DFT results

DFT (r2SCAN) gives SrAl4 (space group I4/mmm) a volume of the unit cell of 221.9 Å³ and a number of atoms in the cell of 10.

PBE+D3 gives rhombohedral Br3Cl3Sb2 (space group R3) a unit cell volume (hexagonal axes) of 781.9 Å³, a number of formula units Z of 3 and a volume per atom of 32.58 Å³.

PET-OMat-S (machine-learned potential) gives rhombohedral AlCHfSi (space group R3m) a unit cell volume (hexagonal axes) of 173.9 Å³, a number of formula units Z of 3 and a volume per atom of 14.49 Å³.

r²SCAN+D3(BJ) predicts that cubic O8Sr6Zr (space group Fm-3m) has a conventional cell volume of 1033 Å³ and a number of atoms in the cell of 60.

PET-OMat-S (machine-learned potential) predicts that monoclinic As5Nb3PTa3 (space group Cm) has a conventional cell volume of 419.1 Å³, a number of atoms in the cell of 24 and a volume per atom of 17.46 Å³.

DFT (r2SCAN) predicts that triclinic Ba5BeO66Ta24 (space group P1) has a cell volume V (96 atoms) of 1284 Å³.

DFT (r2SCAN) predicts that hexagonal Hf3Ir3Nb2 (space group P6_3/mcm) has a cell volume (Z = 2) of 289.0 Å³ and a volume per atom of 18.06 Å³.

DFT (r2SCAN) gives cubic Ba2O6TaTi (space group Fm-3m) a cell volume (40 atoms) of 532.8 Å³ and a volume per atom of 13.32 Å³.

DFT (r2SCAN) gives CsKH6GeO6 (space group R3) a volume of the conventional unit cell (hexagonal axes) of 499.6 Å³ and a number of formula units Z of 3.

r²SCAN+rVV10 gives tetragonal LaPdSi (space group I4_1md) a cell volume (12 atoms) of 266.1 Å³.

r²SCAN+D3(BJ) predicts that monoclinic As7BiS12 (space group Pm) has a conventional cell volume (Z = 1) of 447.7 Å³.

MACE-MPA-0 (machine-learned potential) predicts that tetragonal C2In2La3Zr3 (space group P-4m2) has a cell volume of 230.8 Å³ and a number of formula units Z of 1.

r²SCAN+D3(BJ) gives orthorhombic BrF2K3 (space group Immm) a unit-cell volume of 295.7 Å³, a number of atoms in the cell of 12 and a volume per atom of 24.64 Å³.

MACE-MPA-0 (machine-learned potential) predicts that P2O2Se (space group I4/mmm) has a unit cell volume of 141.2 Å³ and a number of formula units Z of 2.

DFT (r2SCAN) predicts that orthorhombic Cu2GaLa2 (space group Immm) has a unit cell volume of 219.2 Å³, a number of formula units Z of 2 and a volume per atom of 21.92 Å³.

DFT-PBEsol gives tetragonal Fe4Ni3PtSi16 (space group P4/mmm) a cell volume V (24 atoms) of 313.4 Å³.